Computed values

With hybrid DFT (HSE06), we obtain for ScAlN2 (R-3m) a unit cell volume (hexagonal axes) of 117.0 Å³, a number of formula units Z of 3 and a volume per atom of 9.750 Å³. Calculations on PdCu4Sn (F-43m) with PET-MAD-S 1.6 (machine-learned potential) yield a unit cell volume (Z = 4) of 326.9 Å³ and a volume per atom of 13.62 Å³. With DFT (r2SCAN), we obtain for La2Pt2In (P4/mbm) a unit cell volume (10 atoms) of 247.8 Å³. Calculations on LaCo4Ru (P-6m2) with DFT (r2SCAN) yield a unit cell volume of 92.88 Å³ and a number of formula units Z of 1. With DFT (r2SCAN), we obtain for Ti4MoCN2 (P-6m2) a unit cell volume of 92.87 Å³ and a number of formula units Z of 1. With HSEsol, we obtain for CsNa2Bi (Fm-3m) a unit cell volume (Z = 4) of 532.4 Å³ and a volume per atom of 33.28 Å³. With MS1, we obtain for Ga4N3P (P3m1) a unit cell volume of 106.9 Å³, a number of atoms in the cell of 8 and a volume per atom of 13.37 Å³. With DFT (r2SCAN), we obtain for TlTaS3 (Pnma) a unit cell volume (20 atoms) of 475.2 Å³. With r2SCAN+U+rVV10, we obtain for WHI2 (Imm2) a unit cell volume of 491.5 Å³ and a number of atoms in the cell of 16. With r2SCAN+rVV10, we obtain for LiScGeSe3 (P21/m) a unit cell volume of 265.0 Å³ and a number of atoms in the cell of 12. Calculations on SrRh4Ga3Ge3 (P-6m2) with DFT (r2SCAN) yield a unit cell volume of 182.6 Å³ and a number of formula units Z of 1. Calculations on K2AsOF5 (I4mm) with DFT (r2SCAN) yield a unit cell volume of 276.4 Å³ and a number of atoms in the cell of 18. Calculations on Li2VBr2Cl2 (Cmmm) with r2SCAN+U yield a unit cell volume (14 atoms) of 297.8 Å³. Calculations on InGaNSb (P3m1) with DFT (r2SCAN) yield a unit cell volume (8 atoms) of 166.2 Å³ and a volume per atom of 20.78 Å³. With DFT (r2SCAN), we obtain for Zr3SiB4 (P-6m2) a unit cell volume of 99.28 Å³, a number of formula units Z of 1 and a volume per atom of 12.41 Å³. With r2SCAN+D4, we obtain for vanadium monosulfide (Cmcm) a unit cell volume of 124.2 Å³ and a number of atoms in the cell of 8. Calculations on AuInS2 (P3m1) with DFT (PBEsol) yield a unit cell volume (Z = 1) of 97.19 Å³ and a volume per atom of 24.30 Å³. Calculations on KTaP2 (I-42d) with LAK yield a unit cell volume of 498.9 Å³ and a number of formula units Z of 4. With SevenNet-l3i5 (machine-learned potential), we obtain for Cu3VS3Te (R3m) a unit cell volume (hexagonal axes, 24 atoms) of 512.1 Å³. Calculations on AlRuGa (Pmmm) with LAK yield a unit cell volume of 51.76 Å³ and a number of formula units Z of 1. With DFT (PBEsol), we obtain for NbZrTi2Si4 (Pmmm) a unit cell volume of 122.7 Å³ and a number of formula units Z of 1. With DFT (r2SCAN), we obtain for Fe5BeB2 (I4/mcm) a unit cell volume (32 atoms) of 296.6 Å³ and a volume per atom of 9.270 Å³. Calculations on W2Ta3Ni (Cm) with DFT (PBEsol) yield a unit cell volume of 191.9 Å³ and a number of formula units Z of 2. With hybrid DFT (HSE06), we obtain for MgGe4Se5 (C2/m) a unit cell volume of 441.0 Å³ and a number of formula units Z of 2.